Simulation summary

With DFT (r2SCAN), we obtain for Y2Ga3Sn (Pmm2, #25) a plasma frequency ω_p of 4.23 eV, an RMS Fermi velocity of 7.00 ×10⁵ m/s, a figure of merit ρ_0λ of 19.8 ×10⁻¹⁶ Ω m², a ħω_p,min of 3.67 eV, a highest plasma frequency ω_p in any direction of 4.50 eV and a ρ_0λ along the best axis of 17.7 ×10⁻¹⁶ Ω m². Calculations on V2Ir9Pt (P4/mmm, #123) with DFT (r2SCAN) yield a vanadium electric field gradient (V_zz) of -0.12 ×10²¹ V/m², a V quadrupolar asymmetry parameter η_Q of 0.00, a V quadrupolar coupling constant C_Q (absolute value) of 0.156 MHz and a highest ν_NQR(V) of 0.034 MHz. With hybrid DFT (HSE06), we obtain for SiS2 (I41/acd, #142) a calculated E_gap of 3.50 eV. With DFT (r2SCAN), we obtain for Y8Ga3Se4S (R-3m) a 4d orbital population per Y atom (occupied states) of 2.0, an occupied Y 4d band center relative to the Fermi level of -2.77 eV, a 4s orbital population per Ga atom (occupied states) of 1.2, an occupied Ga 4s band center relative to the Fermi level of -6.02 eV, a 4p orbital population per Ga atom (occupied states) of 2.5 and an occupied Ga 4p band center relative to the Fermi level of -1.17 eV. With r2SCAN+rVV10 shifted to the HSE06 gap, we obtain for C8H10K2O10 (P21/c) an E_onset (direct absorption, α = 1/μm) of 6.36 eV, a calculated optical absorption onset relative to E_g of 0.09 eV, an E_onset (direct absorption, α = 10/μm) of 7.01 eV, an optical absorption coefficient for vertical transitions at a wavelength of 589 nm of 0.00 per μm and a limiting efficiency of a 0.5-micrometre-thick solar cell based on the direct absorption spectrum of 0.0 %. Calculations on Sr2H2IBr (P4mm, #99) with r2SCAN+rVV10 yield a hydrogen electric field gradient (V_zz) of 0.064 ×10²¹ V/m², a H quadrupolar asymmetry parameter η_Q of 0.18, a H quadrupolar coupling constant C_Q (absolute value) of 0.0044 MHz, a highest ν_NQR(H) of 0.0035 MHz, an iodine electric field gradient (V_zz) of 2.33 ×10²¹ V/m² and an I quadrupolar asymmetry parameter η_Q of 0.00. Calculations on AgInGaSn (Pmm2, #25) with DFT (r2SCAN) yield a perceptual lightness L* of 93, a CIELAB red-green coordinate a* of 1, a b* value of -1 and a C*_ab of 2. With r2SCAN shifted to the HSE06 gap, we obtain for BaSrPdO3 (Imm2) a calculated optical absorption onset relative to E_g of 0.63 eV, an E_onset (direct absorption, α = 10/μm) of 3.53 eV, an optical absorption coefficient for vertical transitions at a wavelength of 589 nm of 0.00 per μm and a limiting efficiency of a 0.5-micrometre-thick solar cell based on the direct absorption spectrum of 7.4 %. Calculations on Ti5RhIr6 (Immm) with DFT (r2SCAN) yield a rhodium electric field gradient (V_zz) of -2.88 ×10²¹ V/m². Calculations on K2TlAsCl6 (R3, #146) (+1.6% biaxial strain in the (11-20) plane, other dimensions held) with DFT (r2SCAN) yield a minimum optical phonon frequency ω_min at the Γ point (imaginary modes negative) of 25.46 1/cm. With DFT (r2SCAN), we obtain for Fe3Cd2 (R-3m) a density ρ of 8.19 g cm⁻³, an energy relative to competing phases of 249 meV atom⁻¹, a cohesive energy of the solid of 2.98 eV/atom and a D(E_F) of 0.47 per eV per atom. With r2SCAN+rVV10 shifted to the HSE06 gap, we obtain for CaAuScTe3 (P21/m, #11) an index of refraction along b at a wavelength of 589 nm of 3.91, an index of refraction at 589 nm for light polarized 45° from the c-axis of 3.98 and an index of refraction at 32° to the a-axis for a wavelength of 589 nm of 4.18. With DFT (r2SCAN), we obtain for Co4Sn5 (P-1) (remark: the magnetic order is undecided) a maximum magnetic moment on an individual atom of 1.94 μ_B, a saturation magnetisation μ_0M_s of 0.37 T, an absolute DOS spin polarization at E_F of 49 % and a ferromagnetic stabilization energy relative to the lowest competing magnetic order of 0.0 meV per magnetic atom. Calculations on V_N in Ti3O3N2 (Cm, #8) (site 2a at 0.82 0 0.06) with DD-RSH-CAM yield an ε(+3/+2) − E_v of 2.98 eV and an E_c − ε(+3/+2) of 0.50 eV. With DFT (r2SCAN), we obtain for RuAu5Zn6 (Cmmm, #65) an intensity reflection coefficient at 450 nm of 56 %, an intensity reflection coefficient at 550 nm of 56 %, an intensity reflection coefficient at 633 nm of 62 % and an intensity reflection coefficient at 650 nm of 64 %. Calculations on TaVAl (Imma, #74) with DFT (r2SCAN) yield a net magnetization of 0.00 Bohr magnetons per atom. Calculations on the CdNiF4 (100) surface (Cmmm, #65) (10.4 Å film) with hybrid DFT (HSE06) yield a surface energy σ of 0.60 J m-2. Calculations on BaMo2O3(PO4)(P2O7) (Cc, #9) with r2SCAN+U yield an elastic tensor component C44 of 31.0 GPa, an elastic tensor component C55 of 48.1 GPa, an elastic tensor component C66 of 41.7 GPa, an elastic tensor component C15 of -1.6 GPa, an elastic tensor component C25 of 1.0 GPa and an elastic tensor component C35 of 21.2 GPa. With r2SCAN+U, we obtain for CrSbF4 (Pmn21, #31) a Cr-site μ_spin magnitude (incl. SOC) of 2.74 μ_B. Calculations on neutral V_Sc in Sc3RuC4 (Immm, #71) (site 2a at 0 0 0, Sc-rich) with DFT (r2SCAN) yield an unrelaxed defect formation energy of 4.54 eV and a net moment change of 0.0 μ_B. With hybrid DFT (HSE06), we obtain for ErCuPb (P63mc, #186) an intrinsic electrical conductivity in the a direction divided by the relaxation time at 300 K of 140 ×10¹⁸ per Ω m s, an intrinsic electrical conductivity in the a direction divided by the relaxation time at 600 K of 140 ×10¹⁸ per Ω m s, an intrinsic electrical conductivity in the a direction divided by the relaxation time at 900 K of 140 ×10¹⁸ per Ω m s, an undoped electrical conductivity over relaxation time along the c axis at 300 K of 52 ×10¹⁸ per Ω m s, an undoped electrical conductivity over relaxation time along the c axis at 600 K of 53 ×10¹⁸ per Ω m s and an undoped electrical conductivity over relaxation time along the c axis at 900 K of 54 ×10¹⁸ per Ω m s. With hybrid DFT (HSE06), we obtain for Cu2ZnSiS4 (Pc, #7) a calculated E_gap of 3.06 eV. In the lab, Cu2ZnSiS4 (α, orthorhombic) shows a band gap of 3.25 eV. Calculations on AgAl5 (Pmmm, #47) with DFT (r2SCAN) yield a plasma frequency ω_p of 9.49 eV, an RMS Fermi velocity of 12.6 ×10⁵ m/s, a figure of merit ρ_0λ of 7.30 ×10⁻¹⁶ Ω m², a ħω_p,min of 8.63 eV, a highest plasma frequency ω_p in any direction of 10.44 eV and a ρ_0λ along the best axis of 6.18 ×10⁻¹⁶ Ω m². Calculations on B_i in CsTaB2O6 (Pmn21, #31) with r2SCAN with HSE06 band edges (remark: further charges may be stable) yield a no. of unpaired electrons for defect charge +3 of 0.00, a no. of unpaired electrons for defect charge +2 of 1 and a no. of unpaired electrons for defect charge +1 of 0.00. With DFT (r2SCAN), we obtain for W2RhPt (P4/mmm, #123) an unscreened plasma energy of the conduction electrons of 6.38 eV, a lowest of the three principal unscreened plasma energies of 4.86 eV, an energy of the lowest plasmon mode of 14.12 eV, a percentage of solar radiation absorbed by an opaque slab of 36 %, a visible light transmittance of a 10 nm film of 12 % and a width of the hyperbolic region of 0.00 eV. Calculations on the C10H18O4Sn2 (011) surface (P-1, #2) (outermost layer 2 H, subsurface H (out of H2C2O), C (out of H2C2), C (out of H2C), half a layer of H, SnH2, half a layer of H, H, 2 H (out of H2C), H2C (out of H2C2), HC2O (out of H2C2O), H and HO) with r2SCAN+rVV10 yield a calculated band gap at the surface of 2.08 eV. Calculations on Ni7SnAl4 (P-3m1, #164) with SevenNet-l3i5 (machine-learned potential) yield an elastic tensor component C44 of 36.81 GPa, a Poisson's ratio (Voigt–Reuss–Hill average) of 0.420, a longitudinal wave speed c_L in a polycrystal of 5.245 km/s, an aggregate shear-wave velocity V_S of 1.943 km/s and a θ_D from the mean sound velocity of 281.9 K. With r2SCAN+U+rVV10, we obtain for Mn2PdO6 (P-31m) (at 300 K) a third-order anharmonic force in classically sampled thermal configurations as a percent of the harmonic force of 13, a four-phonon percentage of the total scattering rate of heat-carrying phonons of 4 and a wave-like tunneling share of κ_L in percent of 0.00. Calculations on LiLa2Ni4Si3 (P-4m2, #115) with DFT (r2SCAN) yield a g(E_F) of 0.71 per eV per atom. With DFT (r2SCAN), we obtain for DyIr2Si2 (P4/nmm, #129) a Fermi-level DOS including spin-orbit effects of 0.44 per eV per atom. Calculations on Cr2C (Pnnm, #58) with DFT (r2SCAN) yield a plasma frequency ω_p of 1.40 eV, an RMS Fermi velocity of 1.67 ×10⁵ m/s, a figure of merit ρ_0λ of 43.5 ×10⁻¹⁶ Ω m², a ħω_p,min of 0.74 eV, a highest plasma frequency ω_p in any direction of 1.76 eV and a ρ_0λ along the best axis of 28.9 ×10⁻¹⁶ Ω m². With DFT (r2SCAN), we obtain for KOCN (R3m, #160) a potassium electric field gradient (V_zz) of 1.02 ×10²¹ V/m², a K quadrupolar asymmetry parameter η_Q of 0.00, a K quadrupolar coupling constant C_Q (absolute value) of 1.49 MHz, a highest ν_NQR(K) of 0.746 MHz, a carbon electric field gradient (V_zz) of -2.99 ×10²¹ V/m² and a C quadrupolar asymmetry parameter η_Q of 0.00.